{"formula": "MgSnO₃ (magnesium metastannate)", "sg": "P2₁/m", "case": "ε_[010] = -2.4%, uniaxial", "xc": "LDA", "wavenumber of the lowest-lying optical phonon at the Brillouin zone centre (negative if imaginary) [cm⁻¹]": 94.74}
{"formula": "GaZn₃Ni₃", "sg": "R3̄m", "xc": "GGA-PBEsol", "wavenumber of the lowest-lying optical phonon at the Brillouin zone centre (negative if imaginary) [cm⁻¹]": 79.65, "basal-plane resistivity due to electron-phonon scattering at 300 K [μΩ cm]": 15.69, "phonon-limited resistivity along the c axis at 300 K [μΩ cm]": 13.57, "λ": 0.244, "conduction-electron mean free path at 300 K [nm]": 9.713}